Crystal	Symmetry	Theory	Formation energy [eV per atom]
rhombohedral AuBaSrZn	R3m	DFT-HSE06	-0.45